Simulation summary

Hf5Co4 in C2/m by DFT-r2SCAN → states at the Fermi level per eV per atom of its element (Hf 5d) 0.68, states at the Fermi level per eV per atom of its element (Co 3d) 0.64
La8O5N3 in R-3m, no. 166 by DFT-r2SCAN → colour CIELAB (L*) 70, colour CIELAB (a*) 35, colour CIELAB (b*) 70, colour CIELAB (C*) 78
Ag2PdCs2 in R-3m, no. 166 by DFT-r2SCAN → formation energy -0.02 eV per atom
Ag3La2Ba in P4/mmm, no. 123 by DFT-r2SCAN → states at the Fermi level per eV per atom of its element (Ba 5d) 0.86, states at the Fermi level per eV per atom of its element (La 5d) 1.33, states at the Fermi level per eV per atom of its element (La 4f) 0.15, states at the Fermi level per eV per atom of its element (Ag 4d) 0.070